MnP4O12 (C2/c) by r2SCAN+U → net moment 0.00 μB/atom
VTe (P4/nmm) by r2SCAN+rVV10 → mean on site force constant (V) 169 N/m, mean on site force constant (Te) 130 N/m
Sr2BiNiO6 (P2_1/c) by r2SCAN+U → nearest neighbours (Ni–O) 1.92 Å, nearest neighbours (Bi–O) 2.06 Å, nearest neighbours (Sr–O) 2.51 Å
RhIrGa2 (Fm-3m) by r2SCAN (remark: metallic, and in good metals electrons carry most of the heat) → bulk over shear modulus 3.55, longitudinal sound speed 4.88 km/s, transverse sound speed 2.21 km/s, mean sound speed 2.49 km/s, Debye temperature 310 K, minimum lattice thermal conductivity 0.90 W/(m K)
Zr3NiRu2 (P4/mmm) by r2SCAN → elastic constant (C11) 303 GPa, elastic constant (C12) 108 GPa, elastic constant (C13) 112 GPa, elastic constant (C33) 276 GPa, elastic constant (C44) 63.4 GPa, elastic constant (C66) 59.0 GPa
LaMg2AuSn (I4mm) by r2SCAN → mean Bader basin volume (La) 25.2 Å³, mean Bader basin volume (Mg) 7.6 Å³, mean Bader basin volume (Au) 42.1 Å³, mean Bader basin volume (Sn) 41.6 Å³
Cs2GeO2 (P-1) by r2SCAN+rVV10 → energy above hull 64 meV/atom, cohesive energy 3.87 eV/atom, density 4.89 g/cm³
K2TiBr4I2 (C2/m), at 6 GPa by DD-r2SCANH → calculated smallest direct gap 2.218 eV, median energy of the optical transitions 5.556 eV
69.8HfO2·26TiO2·4.2Ta2O5 glass by r2SCAN+rVV10 (remark: a learned potential made the glass) → density 8.054 g/cm³, Young's modulus 142 GPa, mean coordination of the cations 6.12, mean bond length 2.058 Å, formation energy -3.56 eV/atom
K2CaHfSe4 (P2/m) by r2SCAN+rVV10 → hole mass (along b) 0.25 m_e, hole mass (at 2° from a) 0.90 m_e, hole mass (at 2° from the normal to the ab plane) 2.8 m_e
tetragonal ZnSnP2(101)/tetragonal ScPO4(100) junction by r2SCAN+rVV10 → work of separation 0.474 J/m², shortest distance across 2.08 Å, interface dipole 0.106 eV
NbSnS2Se2 (P-3m1), V substituting for Sn, 1 in 4 by HSE06 (remark: doubtful) → spin polarisation near the Fermi level 33.65 %, net spin moment of the cell 4.287 μB
TbAuGe (P6_3mc) by r2SCAN+SOC (remark: The undoped crystal's own electrons and holes change the coefficient by 10 μV/K or more up to 10²⁰ per cm³ at 300 K, up to 10²⁰ at 600 K and up to 10²⁰ at 900 K, and the second set's often at heavier doping and lower temperature too. Those values, of which some even have their sign reversed, hang on the overlap, and on giving electrons and holes the same relaxation time. r2SCAN can close a real gap. In the DFT code and without spin-orbit coupling, HSE06 gives these bands no gap) → undoped Seebeck coefficient (a, 300 K) -30 μV/K, undoped Seebeck coefficient (a, 600 K) -19 μV/K, undoped Seebeck coefficient (a, 900 K) -7 μV/K, undoped Seebeck coefficient (c, 300 K) -42 μV/K, undoped Seebeck coefficient (c, 600 K) -48 μV/K, undoped Seebeck coefficient (c, 900 K) -40 μV/K
CsLu2Cu3Se5 (Cmcm) by r2SCAN → energy above hull 14 meV/atom, cohesive energy 4.32 eV/atom, density 6.99 g/cm³
Ag2Sc2SnS6 (C2/m) by HSE06 → calculated band gap 1.53 eV
Ca6NiN5 (P6_3/mcm) by r2SCAN → bulk over shear modulus 2.34, longitudinal sound speed 6.60 km/s, transverse sound speed 3.44 km/s, mean sound speed 3.85 km/s, Debye temperature 448 K, minimum lattice thermal conductivity 1.1 W/(m K)
C13H14Cl2N2Zn (P2_1/m) by r2SCAN+rVV10 → bulk modulus 12 GPa
Na2AcCrH8 (P-3m1) by r2SCAN → energy above hull 39 meV/atom, cohesive energy 2.65 eV/atom, density 3.99 g/cm³, formation energy with spin-orbit coupling -0.331 eV/atom
Rh4AlSi3 (R3) by r2SCAN → unscreened plasma energy of free electrons 3.04 eV, lowest plasmon 21.63 eV, sunlight absorbed by an opaque piece 54 %, daylight through a 10 nm film 31 %, width of hyperbolic range 0.00 eV, mean interband ε2 from 800 to 2500 nm 18
Ba4O3 (R-3m) by r2SCAN+rVV10 → exfoliation energy 68.2 meV/Å², exfoliation energy 130 meV/atom, layer states at Fermi level 0.39 per eV per atom, layer work function 3.54 eV, layer thickness between outermost nuclei 9.24 Å
BiMn3O6 (P-1) by r2SCAN → volume 11.6 Å³/atom
Al2Se3 (Cc) by Boltzmann equation in r2SCAN → share of the lattice thermal conductivity that is tunnelling between modes at 300 K by the Boltzmann equation in r2SCAN 1.58 %, ratio of the best direction's lattice thermal conductivity to the worst's at 300 K by the Boltzmann equation in r2SCAN 1.66, lattice thermal conductivity in its worst direction at 300 K by the Boltzmann equation in r2SCAN 4.23 W/(m K), mean width of the phonons, as a share of their frequency, at 300 K by the Boltzmann equation in r2SCAN 0.95 %, mean lattice thermal conductivity at 300 K by the Boltzmann equation in r2SCAN 5.25 W/(m K)
ordered Ta0.5Nb0.5Al3 (P4/mmm) by r2SCAN → bulk modulus 140 GPa
LaPt4Cu (P-6m2) by r2SCAN → shear modulus 59.8 GPa, Young's modulus 161 GPa, Poisson ratio 0.35, density 15 g/cm³, hydrostatic bulk modulus 179 GPa, universal anisotropy index 0.05
BaRh2Al5 (Immm) by r2SCAN → interband ε2 (0.5 eV) 63, interband ε2 (0.75 eV) 40, interband ε2 (1 eV) 31, interband ε2 (1.25 eV) 26, interband ε2 (1.5 eV) 18, interband ε2 (2 eV) 11
Ba2AgAu3Zn4 (P-4m2) by r2SCAN → mean Bader basin volume (Ba) 26.1 Å³, mean Bader basin volume (Ag) 23.1 Å³, mean Bader basin volume (Au) 28.4 Å³, mean Bader basin volume (Zn) 16.7 Å³
Nb3W (Cmme) by r2SCAN → volume 17.4 Å³/atom
hexagonal GaN, Li_i center, in the growth that favours it most by r2SCAN with HSE06 band edges → formation energy with Fermi level at valence band top (charge +1) -0.78 eV, formation energy with Fermi level at valence band top (charge 0) 2.39 eV
KLaTc2O6 (Cmmm) by HSE06 → largest atomic moment 1.51 μB, magnetisation 0.00 T, lead of parallel spins over the best other order -311 meV per magnetic atom
ordered W0.75Mo0.25Te1.5Se0.5 (P-6m2), at 300 K by r2SCAN+rVV10 → frequency below which heat is carried (50%) 50 cm-1, frequency below which heat is carried (90%) 95 cm-1
Rb2ZnO2 (Ibam), on the lattice of K2ZnO2 by r2SCAN → calculated smallest direct gap 3.159 eV
MgCrSe2 (P4/mmm) by r2SCAN → shear modulus 46.6 GPa, Young's modulus 115 GPa, Poisson ratio 0.24, density 4.95 g/cm³, hydrostatic bulk modulus 73.9 GPa, universal anisotropy index 0.16